{"formula": "monoclinic K3NaU2S6", "sg": "C2/m", "xc": "r2SCAN+rVV10", "K 3p orbital occupancy per atom": 6.0, "K 3p-band center vs. E_F (occupied states) [eV]": -14.44, "U 6d orbital occupancy per atom": 2.4, "U 5f orbital occupancy per atom": 2.9, "U 5f-band center vs. E_F (occupied states) [eV]": -1.19, "S 3p orbital occupancy per atom": 4.7}
{"formula": "orthorhombic La3Ag4Sn2Ge2", "sg": "Immm", "xc": "DFT (r2SCAN)", "Sn 5s orbital occupancy per atom": 1.5, "Sn 5s-band center vs. E_F (occupied states) [eV]": -7.46, "Sn 5p orbital occupancy per atom": 3.2, "Sn 5p-band center vs. E_F (occupied states) [eV]": -2.23, "Ge 4s orbital occupancy per atom": 1.4, "Ge 4s-band center vs. E_F (occupied states) [eV]": -8.46}
{"formula": "orthorhombic Y2Pd3Sn5", "sg": "Cmc2_1", "xc": "DFT (r2SCAN)", "Sn 5p orbital occupancy per atom": 2.7, "Sn 5p-band center vs. E_F (occupied states) [eV]": -3.53}
{"formula": "HgCd(SCN)4", "sg": "I-4", "xc": "DFT (r2SCAN)", "N 2p orbital occupancy per atom": 3.8, "VBM-referenced center of mass of the occupied N 2p partial DOS [eV]": -3.43, "S 3p orbital occupancy per atom": 4.3, "VBM-referenced center of mass of the occupied S 3p partial DOS [eV]": -2.13}
{"formula": "hexagonal TiNiZn", "sg": "P-62m", "xc": "DFT (r2SCAN)", "Ti 3d orbital occupancy per atom": 3.1, "Ti 3d-band center vs. E_F (occupied states) [eV]": -1.84, "Ni 3d orbital occupancy per atom": 8.9, "Ni 3d-band center vs. E_F (occupied states) [eV]": -2.24, "Zn 3d orbital occupancy per atom": 9.9, "Zn 3d-band center vs. E_F (occupied states) [eV]": -7.25}
{"formula": "tetragonal U2MnCo3Si4", "sg": "P-4m2", "xc": "DFT (r2SCAN)", "Co 3d orbital occupancy per atom": 8.0, "Co 3d-band center vs. E_F (occupied states) [eV]": -1.88, "Si 3p orbital occupancy per atom": 2.8, "Si 3p-band center vs. E_F (occupied states) [eV]": -3.43}
{"formula": "triclinic CsHg2MnCl8", "sg": "P-1", "xc": "r2SCAN+U+rVV10", "Cl 3p orbital occupancy per atom": 5.5, "VBM-referenced center of mass of the occupied Cl 3p partial DOS [eV]": -1.67}
{"formula": "tetragonal Fe3Pt12Cu", "sg": "P4/mmm", "xc": "DFT (r2SCAN)", "Fe 3d orbital occupancy per atom": 6.4, "Fe 3d-band center vs. E_F (occupied states) [eV]": -4.19, "Pt 5d orbital occupancy per atom": 9.0, "Pt 5d-band center vs. E_F (occupied states) [eV]": -3.64, "Cu 3d orbital occupancy per atom": 9.7, "Cu 3d-band center vs. E_F (occupied states) [eV]": -2.24}
{"formula": "rhombohedral LaY2Cu2Ga2", "sg": "R-3m", "xc": "DFT (r2SCAN)", "La 5d orbital occupancy per atom": 2.0, "La 5d-band center vs. E_F (occupied states) [eV]": -2.15, "La 4f orbital occupancy per atom": 0.2, "La 4f-band center vs. E_F (occupied states) [eV]": -1.26, "Y 4d orbital occupancy per atom": 2.1, "Y 4d-band center vs. E_F (occupied states) [eV]": -1.66}
{"formula": "NbNiRuGa", "sg": "I-4m2", "xc": "DFT (r2SCAN)", "Nb 4d orbital occupancy per atom": 4.2, "Nb 4d-band center vs. E_F (occupied states) [eV]": -3.14, "Ni 3d orbital occupancy per atom": 8.8, "Ni 3d-band center vs. E_F (occupied states) [eV]": -2.31, "Ru 4d orbital occupancy per atom": 7.4, "Ru 4d-band center vs. E_F (occupied states) [eV]": -2.77}
{"formula": "YNi2IrB", "sg": "P4/mmm", "xc": "DFT (r2SCAN)", "Y 4d orbital occupancy per atom": 2.1, "Y 4d-band center vs. E_F (occupied states) [eV]": -3.37, "Ni 3d orbital occupancy per atom": 8.8, "Ni 3d-band center vs. E_F (occupied states) [eV]": -2.28, "Ir 5d orbital occupancy per atom": 8.0, "Ir 5d-band center vs. E_F (occupied states) [eV]": -3.58}
{"formula": "monoclinic ZrMn10Si2", "sg": "P2_1", "xc": "DFT (r2SCAN)", "Zr 4d orbital occupancy per atom": 3.3, "Zr 4d-band center vs. E_F (occupied states) [eV]": -2.07, "Mn 3d orbital occupancy per atom": 5.7, "Mn 3d-band center vs. E_F (occupied states) [eV]": -3.01, "Si 3p orbital occupancy per atom": 3.4, "Si 3p-band center vs. E_F (occupied states) [eV]": -4.22}
{"formula": "orthorhombic PdPtCuGa", "sg": "Pmmm", "xc": "DFT (r2SCAN)", "Pd 4d orbital occupancy per atom": 9.3, "Pd 4d-band center vs. E_F (occupied states) [eV]": -3.32, "Pt 5d orbital occupancy per atom": 9.1, "Pt 5d-band center vs. E_F (occupied states) [eV]": -3.46, "Cu 3d orbital occupancy per atom": 9.7, "Cu 3d-band center vs. E_F (occupied states) [eV]": -2.59}
{"formula": "triclinic TlMoHCl6", "sg": "P1", "xc": "r2SCAN+U+rVV10", "Cl 3p orbital occupancy per atom": 5.3, "VBM-referenced center of mass of the occupied Cl 3p partial DOS [eV]": -2.28}
{"formula": "monoclinic Rb2SiH2F4", "sg": "C2/m", "xc": "DFT (r2SCAN)", "F 2p orbital occupancy per atom": 5.7, "VBM-referenced center of mass of the occupied F 2p partial DOS [eV]": -3.35}
{"formula": "orthorhombic Rb2KNaH4", "sg": "Cmcm", "xc": "DFT (r2SCAN)", "Rb 4p orbital occupancy per atom": 6.0, "VBM-referenced center of mass of the occupied Rb 4p partial DOS [eV]": -10.53, "K 3p orbital occupancy per atom": 6.0, "VBM-referenced center of mass of the occupied K 3p partial DOS [eV]": -13.76, "H 1s orbital occupancy per atom": 1.6, "VBM-referenced center of mass of the occupied H 1s partial DOS [eV]": -0.70}
{"formula": "tetragonal TiIrPt2", "sg": "P4/mmm", "xc": "DFT (r2SCAN)", "Ti 3d orbital occupancy per atom": 2.8, "Ti 3d-band center vs. E_F (occupied states) [eV]": -3.14, "Ir 5d orbital occupancy per atom": 8.0, "Ir 5d-band center vs. E_F (occupied states) [eV]": -3.25, "Pt 5d orbital occupancy per atom": 8.9, "Pt 5d-band center vs. E_F (occupied states) [eV]": -4.26}
{"formula": "BaSrV4N8", "sg": "P-31m", "xc": "DFT (r2SCAN)", "Ba 5p orbital occupancy per atom": 6.0, "VBM-referenced center of mass of the occupied Ba 5p partial DOS [eV]": -11.39, "V 3d orbital occupancy per atom": 3.2, "VBM-referenced center of mass of the occupied V 3d partial DOS [eV]": -3.01, "N 2p orbital occupancy per atom": 4.1, "VBM-referenced center of mass of the occupied N 2p partial DOS [eV]": -2.35}
{"formula": "tetragonal Ca2Ga2SiO6(OH)2", "sg": "I-42m", "xc": "DFT (r2SCAN)", "Ga 4s orbital occupancy per atom": 0.5, "VBM-referenced center of mass of the occupied Ga 4s partial DOS [eV]": -5.71, "Ga 4p orbital occupancy per atom": 0.8, "VBM-referenced center of mass of the occupied Ga 4p partial DOS [eV]": -3.30, "H 1s orbital occupancy per atom": 0.3, "VBM-referenced center of mass of the occupied H 1s partial DOS [eV]": -4.25}
{"formula": "monoclinic Na2CeYTe4", "sg": "P2/m", "xc": "r2SCAN+rVV10", "Ce 5d orbital occupancy per atom": 1.8, "Ce 4f orbital occupancy per atom": 1.2, "VBM-referenced center of mass of the occupied Ce 4f partial DOS [eV]": -0.14, "Y 4d orbital occupancy per atom": 1.8, "Te 5s orbital occupancy per atom": 1.7, "VBM-referenced center of mass of the occupied Te 5s partial DOS [eV]": -10.72}
{"formula": "orthorhombic Y4CSe3", "sg": "Cmmm", "xc": "DFT (r2SCAN)", "Y 4d orbital occupancy per atom": 2.0, "C 2p orbital occupancy per atom": 3.4, "C 2p-band center vs. E_F (occupied states) [eV]": -2.33, "Se 4p orbital occupancy per atom": 4.6, "Se 4p-band center vs. E_F (occupied states) [eV]": -4.65}
{"formula": "tetragonal Sr3Cu2Fe2O5Se2", "sg": "I4/mmm", "xc": "DFT (r2SCAN)", "Se 4p orbital occupancy per atom": 5.1, "VBM-referenced center of mass of the occupied Se 4p partial DOS [eV]": -3.68}
{"formula": "monoclinic KCr(SeO4)2", "sg": "C2/m", "xc": "DFT (r2SCAN)", "O 2p orbital occupancy per atom": 4.9, "VBM-referenced center of mass of the occupied O 2p partial DOS [eV]": -3.43}
{"formula": "tetragonal YNi2As2", "sg": "P4/nmm", "xc": "DFT (r2SCAN)", "Y 4d orbital occupancy per atom": 2.2, "Ni 3d orbital occupancy per atom": 8.9, "Ni 3d-band center vs. E_F (occupied states) [eV]": -2.31, "As 4s orbital occupancy per atom": 1.6, "As 4s-band center vs. E_F (occupied states) [eV]": -12.12, "As 4p orbital occupancy per atom": 3.8}